Computed values

r²SCAN run on TiPtSi2 [Pmn21], (100) surface, 4.0 Å film (remark: doubtful: the reference from which the result counts may be unsound) finished: E_surf = 1.22 J m⁻²